Computed values

Task: estimate the DFT (PBEsol) result for discandium trisulfide (R-3c) (+0.8% isotropic strain within the (11-20) plane).
Answer: lowest optical phonon at the zone centre (negative if imaginary) 107.6 cm⁻¹, mean electronic relative permittivity 8.765 and long-wavelength refractive index (mean over directions) 2.961

Q: What does DFT (r2SCAN) give for MnZnGe (P4/nmm) (remark: not the ground state)?
A: The lowest optical phonon at the zone centre (negative if imaginary) is 86.43 cm⁻¹.

Q: What does MACE-MPA-0 (machine-learned potential) give for Cs4Ge2Cl4IBr3 (Amm2)?
A: The lowest optical phonon at the zone centre (negative if imaginary) is -132.3 cm⁻¹.

Task: estimate the DFT (PBEsol) result for SrCaMn4Ge4 (Cmmm).
Answer: lowest optical phonon at the zone centre (negative if imaginary) 79.47 cm⁻¹

Task: estimate the MACE-MPA-0 (machine-learned potential) result for Ga2AlBSb4 (P3m1) (-2% isotropic strain within the (0001) plane).
Answer: lowest optical phonon at the zone centre (negative if imaginary) 38.04 cm⁻¹

Task: estimate the WC result for LuAgO (P4/nmm).
Answer: lowest optical phonon at the zone centre (negative if imaginary) 46.82 cm⁻¹

Q: What does r²SCAN+D3(BJ) give for MgGa2SiN4 (I-42m) (at a pressure of 9 GPa)?
A: The lowest optical phonon at the zone centre (negative if imaginary) is 219.2 cm⁻¹, the mean electronic relative permittivity is 4.661, the long-wavelength refractive index (mean over directions) is 2.159 and the birefringence (extraordinary less ordinary index) is 0.017.

Q: What does PET-OMat-S (machine-learned potential) give for Ni4ZnAl3 (P4/mmm)?
A: The lowest optical phonon at the zone centre (negative if imaginary) is 108.5 cm⁻¹.